DFT results

Compound  Symmetry  System  Functional  γel [mJ/(mol K²)]
Co7Ni  Fm-3m  -  PBEsol+DMFT  109.36
Ir6NiGa5  -  (001) film, about 13 Å thick ({110} on the underlying cubic axes), with Al for the outermost Ga  PBEsol+DMFT  21.28